Li4Ce3Ge4 in Immm, (100) surface, ending in Li4Ce3Ge4 over Li4Ce3Ge4 by DFT (r2SCAN) -> direction-averaged surface stress (tensile positive) 0.4 N/m